revPBE+D3 predicts that hetaerolite (ZnMn2O4) has a spin moment at the Mn site of 3.11 Bohr magnetons.
When MnS (F-43m) is measured, the ordered moment is 5 μB (β, for Mn, 4.7 K). r2SCANh predicts that zinc blende MnS has a spin moment at the Mn site of 4.25 Bohr magnetons.
PBE0 gives 2-MnP4 a spin moment at the Mn site of 0.00 Bohr magnetons.